* Mg2Pt4Ga3 [Cmce]: r²SCAN unscreened plasma energy of the conduction electrons 4.21 eV, lowest bare plasma energy over all polarisations 3.62 eV, energy of the lowest-lying plasmon 15.14 eV, plasmonic quality factor −ε_1/ε_2 at 633 nm 0.73, solar-weighted absorptance of an optically thick sample 32 %, visible transmittance T_vis at a film thickness of 10 nm 31 %
* ScNiRh2 [P4/mmm]: r²SCAN unscreened plasma energy of the conduction electrons 5.21 eV, energy of the lowest-lying plasmon 10.07 eV, plasmonic quality factor −ε_1/ε_2 at 633 nm 0.36, solar-weighted absorptance of an optically thick sample 35 %, visible transmittance T_vis at a film thickness of 10 nm 25 %, hyperbolic spectral bandwidth Δ(ħω) 0.00 eV
* HfNi3 [P63/mmc]: r²SCAN unscreened plasma energy of the conduction electrons 2.45 eV, lowest bare plasma energy over all polarisations 2.18 eV, energy of the lowest-lying plasmon 10.63 eV, solar-weighted absorptance of an optically thick sample 41 %, visible transmittance T_vis at a film thickness of 10 nm 15 %, hyperbolic spectral bandwidth Δ(ħω) 0.00 eV
* Sc5BeAl4 [P4/mmm]: r²SCAN unscreened plasma energy of the conduction electrons 3.11 eV, lowest bare plasma energy over all polarisations 2.45 eV, energy of the lowest-lying plasmon 14.55 eV, solar-weighted absorptance of an optically thick sample 45 %, visible transmittance T_vis at a film thickness of 10 nm 19 %, hyperbolic spectral bandwidth Δ(ħω) 0.00 eV
* SrPdAl [Pnma]: r²SCAN unscreened plasma energy of the conduction electrons 3.68 eV, lowest bare plasma energy over all polarisations 2.69 eV, energy of the lowest-lying plasmon 11.75 eV, plasmonic quality factor −ε_1/ε_2 at 633 nm 0.35, solar-weighted absorptance of an optically thick sample 37 %, visible transmittance T_vis at a film thickness of 10 nm 31 %
* PtSnSb [P21/c]: r²SCAN unscreened plasma energy of the conduction electrons 4.63 eV, lowest bare plasma energy over all polarisations 3.18 eV, energy of the lowest-lying plasmon 15.29 eV, solar-weighted absorptance of an optically thick sample 45 %, visible transmittance T_vis at a film thickness of 10 nm 19 %, hyperbolic spectral bandwidth Δ(ħω) 0.17 eV
* ScZr3C2S2 [P3m1]: r²SCAN unscreened plasma energy of the conduction electrons 3.16 eV, lowest bare plasma energy over all polarisations 1.79 eV, energy of the lowest-lying plasmon 20.37 eV, solar-weighted absorptance of an optically thick sample 53 %, visible transmittance T_vis at a film thickness of 10 nm 40 %, hyperbolic spectral bandwidth Δ(ħω) 0.00 eV
* La2SbS [P-3m1]: r²SCAN+rVV10 unscreened plasma energy of the conduction electrons 2.97 eV, lowest bare plasma energy over all polarisations 1.96 eV, energy of the lowest-lying plasmon 12.48 eV, solar-weighted absorptance of an optically thick sample 61 %, visible transmittance T_vis at a film thickness of 10 nm 49 %, hyperbolic spectral bandwidth Δ(ħω) 0.00 eV
* LaYAuZn [F-43m]: r²SCAN unscreened plasma energy of the conduction electrons 4.42 eV, energy of the lowest-lying plasmon 12.02 eV, plasmonic quality factor −ε_1/ε_2 at 633 nm 0.22, solar-weighted absorptance of an optically thick sample 40 %, visible transmittance T_vis at a film thickness of 10 nm 34 %, ⟨ε_2^inter⟩ (800–2500 nm) 34
* Sr2Pd3AuSb4 [P-4m2]: r²SCAN unscreened plasma energy of the conduction electrons 4.20 eV, lowest bare plasma energy over all polarisations 3.56 eV, energy of the lowest-lying plasmon 13.34 eV, plasmonic quality factor −ε_1/ε_2 at 633 nm 0.53, solar-weighted absorptance of an optically thick sample 42 %, visible transmittance T_vis at a film thickness of 10 nm 49 %
* CaTa3S6 [P63/mcm]: r²SCAN unscreened plasma energy of the conduction electrons 2.25 eV, lowest bare plasma energy over all polarisations 1.01 eV, energy of the lowest-lying plasmon 0.87 eV, width of the transparency window above the plasmon 1.11 eV, solar-weighted absorptance of an optically thick sample 71 %, visible transmittance T_vis at a film thickness of 10 nm 55 %
* Hf3Pt2AuZn3 [P-62m]: r²SCAN unscreened plasma energy of the conduction electrons 3.70 eV, lowest bare plasma energy over all polarisations 2.26 eV, energy of the lowest-lying plasmon 13.64 eV, solar-weighted absorptance of an optically thick sample 44 %, visible transmittance T_vis at a film thickness of 10 nm 17 %, hyperbolic spectral bandwidth Δ(ħω) 0.00 eV
* Sc2Co2Sn [Cmmm]: r²SCAN unscreened plasma energy of the conduction electrons 4.47 eV, lowest bare plasma energy over all polarisations 2.62 eV, energy of the lowest-lying plasmon 14.38 eV, solar-weighted absorptance of an optically thick sample 44 %, visible transmittance T_vis at a film thickness of 10 nm 24 %, hyperbolic spectral bandwidth Δ(ħω) 0.00 eV
* SmRuGe [P4/nmm]: r²SCAN unscreened plasma energy of the conduction electrons 3.18 eV, solar-weighted absorptance of an optically thick sample 50 %, visible transmittance T_vis at a film thickness of 10 nm 27 %, ⟨ε_2^inter⟩ (800–2500 nm) 24
* Ti2Co2Ga [Immm]: r²SCAN unscreened plasma energy of the conduction electrons 3.45 eV, lowest bare plasma energy over all polarisations 2.68 eV, energy of the lowest-lying plasmon 15.62 eV, solar-weighted absorptance of an optically thick sample 43 %, visible transmittance T_vis at a film thickness of 10 nm 15 %, hyperbolic spectral bandwidth Δ(ħω) 0.00 eV
* Mg8RuSn2 [Immm]: r²SCAN unscreened plasma energy of the conduction electrons 3.74 eV, lowest bare plasma energy over all polarisations 3.58 eV, energy of the lowest-lying plasmon 12.23 eV, solar-weighted absorptance of an optically thick sample 41 %, visible transmittance T_vis at a film thickness of 10 nm 12 %, hyperbolic spectral bandwidth Δ(ħω) 0.00 eV